Cd4 Hg1 Se1 Te4 in R3m was studied in PBEsol, where its softest optical mode frequency at q = 0 (negative if unstable) equals 18.16 cm⁻¹.
As4 Ge1 Hg2 Si1 in I-4 (-1% uniaxial strain along [001]) was studied in PET-OMat-S (machine-learned potential), where its softest optical mode frequency at q = 0 (negative if unstable) equals 24.15 cm⁻¹.
Mn2OSe in I-42d was studied in r2SCAN (remark: not the ground state), where its softest optical mode frequency at q = 0 (negative if unstable) equals 73.55 cm⁻¹.
In1 N2 Sc1 in R3m (-1.5% biaxial strain in the (0001) plane) was studied in PBEsol, where its softest optical mode frequency at q = 0 (negative if unstable) equals 99.18 cm⁻¹, its lattice thermal conductivity (κxx + κyy + κzz)/3 at 300 K equals 60.79 W/mK, its lattice thermal conductivity perpendicular to the c axis at 300 K equals 72.96 W/mK, its c-axis κ_lat at 300 K equals 36.45 W/mK and its lattice thermal conductivity (κxx + κyy + κzz)/3 at 300 K with one isotope per element equals 61.08 W/mK.
Cd2 S3 Se1 Sn2 in R3m was studied in PBEsol, where its softest optical mode frequency at q = 0 (negative if unstable) equals 54.14 cm⁻¹.
Within r2SCAN, Ag1 Al1 S2 in P3m1 is found to have a softest optical mode frequency at q = 0 (negative if unstable) of 34.46 cm⁻¹.
Within r2SCAN, Mg2 Pd1 Pt1 Si4 Sr2 in C222 (+2.25% biaxial strain in the (100) plane) is found to have a softest optical mode frequency at q = 0 (negative if unstable) of 69.78 cm⁻¹.
Ti2S2SeTe in P3m1 (on the lattice of Zr2S2SeTe) was studied in rVV10, where its softest optical mode frequency at q = 0 (negative if unstable) equals -111.0 cm⁻¹.
Cd2 Mg1 Pb1 S1 Se3 in Pm was studied in PET-OMAD-S (machine-learned potential), where its softest optical mode frequency at q = 0 (negative if unstable) equals 27.71 cm⁻¹.
Within PBEsol, Au1 Li1 O2 Te2 Y2 in P-4m2 (+2.4% uniaxial strain along [100], other dimensions held) is found to have a softest optical mode frequency at q = 0 (negative if unstable) of 33.57 cm⁻¹.
Within LDA, Br2 Pt1 S1 in P21/m (-2% biaxial strain in the (100) plane) is found to have a softest optical mode frequency at q = 0 (negative if unstable) of 47.40 cm⁻¹.
MgNi2Si2 in I4/mmm was studied in PET-OMat-S (machine-learned potential), where its softest optical mode frequency at q = 0 (negative if unstable) equals 135.8 cm⁻¹.